Computed values

We ran optB86b-vdW on orthorhombic ScTeCl (Pmmn) and found that its cell volume V (6 atoms) is 170.2 Å³ and its volume per atom is 28.36 Å³.
When β-SrCN2 is calculated with optB88-vdW, the conventional cell volume (hexagonal axes) is 208.8 Å³ and the number of formula units Z is 3.
When BaAg2HfSe3S (P1) is calculated with r2SCAN, the volume of the unit cell is 221.7 Å³ and the number of formula units Z is 1.
We ran r2SCAN on orthorhombic Hf2Al3 (Fdd2) and found that its unit cell volume is 718.0 Å³ and its number of atoms in the cell is 40.
We ran BLYP on hexagonal CaMgCdS3 (P-62m) and found that its unit cell volume is 293.8 Å³, its number of atoms in the cell is 12 and its volume per atom is 24.48 Å³.
When K2CuNbSe4 (Fddd) is calculated with r2SCAN+rVV10, the unit cell volume (64 atoms) is 1816 Å³ and the volume per atom is 28.38 Å³.
When monoclinic Cs2AuCuTe2 (C2/m) is calculated with r2SCAN, the unit cell volume is 525.0 Å³ and the number of atoms in the cell is 12.
We ran PBEsol on PtPdSe4 (P21/c) and found that its volume of the unit cell is 261.1 Å³ and its number of formula units Z is 2.
When monoclinic Li4FeSi2O7 (Cc) is calculated with r2SCAN+U, the conventional cell volume is 567.8 Å³, the number of formula units Z is 4 and the volume per atom is 10.14 Å³.
We ran HSE06 on rhombohedral Ni2SnPbO6 (R3) and found that its cell volume (hexagonal axes, Z = 3) is 344.2 Å³ and its volume per atom is 11.47 Å³.
We ran PBE on tetragonal Y5Ni2Bi (I4/mcm) and found that its volume of the unit cell (Z = 4) is 804.6 Å³.
When monoclinic Hg2Zn3Se2STe2 (Cm) is calculated with PET-OMat-S (machine-learned potential), the volume of the conventional unit cell is 555.5 Å³, the number of formula units Z is 2 and the volume per atom is 27.77 Å³.
We ran PBE on rhombohedral BaTiO3 and found that its volume of the conventional unit cell (hexagonal axes, Z = 3) is 200.9 Å³.
We ran r2SCAN on MgVPd14 (P4/mmm) and found that its cell volume V (16 atoms) is 237.6 Å³ and its volume per atom is 14.85 Å³.
When tetragonal TaIrCo2 (P4/mmm) is calculated with PBE, the unit-cell volume (Z = 1) is 52.57 Å³.
When orthorhombic MnNiSi is calculated with PBE, the unit-cell volume is 142.8 Å³ and the number of atoms in the cell is 12.